ScCoRh2Ga4 [R-3m] by r2SCAN → cell volume (hexagonal axes, 24 atoms) 357.6 Å³
Sr2Sc2O5 [C2/m] by PBEsol → cell volume (18 atoms) 260.6 Å³, volume per atom 14.48 Å³